calcium titanate-type magnesium aluminium oxide, Al vacancy, in the growth that favours it most | r2SCAN with HSE06 band edges | formation energy at the VBM for charge state +1 4.13 eV | formation energy at the VBM for charge state -2 7.31 eV | formation energy at the VBM for charge state -3 10.25 eV
MnB2 (manganese diboride) (space group P6/mmm, no. 191) | PBEsol (remark: not the ground state) | magnetic moment 0.57 μB/atom; vs expt.: saturation moment per atom = 0.0633 μB (AlB2 type)
CuAuSr2(010) surface (space group P2_1/m, no. 11), 8.9 Å film | HSE06 | calculated E_g 0.00 eV
TiKIO6 (space group P312, no. 149) | an optimally tuned hybrid with spin-orbit coupling | calculated E_g 4.81 eV
Na2Zn2O3 (space group P43212) | r²SCAN | sodium phonon band centre 201 cm⁻¹ | zinc phonon band centre 186 cm⁻¹ | oxygen phonon band centre 383 cm⁻¹
TlKI2 (space group R-3m, no. 166) | HSE06 | CBM effective mass 0.41 m_e
delafossite copper(I) ferrite | r2SCAN+U | lowest optical phonon frequency 123 cm⁻¹
Hg2CdMgSe4 (space group P3m1, no. 156) | r²SCAN | calculated E_g 0.30 eV
InB3N4 (space group P-43m, no. 215) | PBEsol | low-frequency dielectric constant 13.1
Heusler GaCo2Hf | AM05 | volume 13.0 Å³ per atom
Au2Ni (space group Cmmm, no. 65) | PBEsol | heat of formation 0.08 eV atom⁻¹
CrP2S6 (space group R3, no. 146) | HSE06 | calculated single-spin-channel band gap 3.23 eV